Calculated properties

BaZnO2 (P3121)
functional: r²SCAN, with faces that a learned potential relaxed and DFT didn't
E$_f$ (5 nm NP, from slabs relaxed by MLIP, not DFT): -2.127 eV atom⁻¹

scrutinyite-type tin(IV) oxide
functional: r²SCAN, with faces that a learned potential relaxed and DFT didn't
E$_f$ (5 nm NP, from slabs relaxed by MLIP, not DFT): -1.686 eV atom⁻¹